GeTe<sub>3</sub>I<sub>2</sub> (space group P-3m1) | rev-vdW-DF2 | conventional cell volume (Z = 1) 210.4 Å³